Calculated properties

Compound; Symmetry; System; Functional; Result
orthorhombic GaCuSeS; I212121; Fe_Cu; r²SCAN with HSE06 band edges; "zero phonon line (hole capture at charge 0) 1.03 eV; relaxation energy (hole capture at charge 0) 0.12 eV; emission peak if radiative (hole capture at charge 0) 0.91 eV; emission width at 300 K (hole capture at charge 0) 0.18 eV"
tetragonal Sn2BeMgP4; I-4; V_Be; r²SCAN with HSE06 band edges; "zero phonon line (electron capture at charge -1) 1.15 eV; relaxation energy (electron capture at charge -1) 1.00 eV"